First-principles data

formula & space group & theory & remark & magnetic moment [μB/formula unit] \\
\hline
HfTaRe2 & Fm-3m & r²SCAN & - & 0.00 \\
Rb2NaScF6 & Fm-3m & r2SCAN0 & - & 0.00 \\
rhombohedral Sc₅C & No. 166 & r²SCAN & - & 2.35 \\
orthorhombic V₂SiO₄ & No. 62 & r2SCAN+U & the magnetic order is undecided & 0.00 \\
SrP2O3N2 & Pmn21 & PBE & - & 0.00 \\
orthorhombic Re₅NiOs₄ & No. 51 & r²SCAN & - & 0.00 \\
alpha-PbO2-type MnF₂ & - & r2SCAN+U & - & 0.00 \\
orthorhombic AgCuF₇ & No. 74 & PBE & - & 1.0 \\
BaZrP2 & P63/mmc & r²SCAN & - & 0.00 \\
hexagonal ZnMoN₂ & No. 186 & r2SCANh & - & 0.00 \\
orthorhombic HfS₂ & No. 62 & r2SCAN+rVV10 & - & 0.00 \\
MnRh2Cu6 & C2/m & PBEsol & another spin order may be lower & 3.69 \\
triclinic Cu₁₆PdIn₈Al₈S₃₁ & No. 1 & r2SCANh & - & 0.00 \\
wolframite-type ScTaO4 & P2/c & r²SCAN & - & 0.00 \\
CoAg7 & Fmmm & r2SCAN+rVV10 & - & 0.00 \\
Hf2FeCo3 & P63/mmc & PBE & another spin order may be lower & 3.04 \\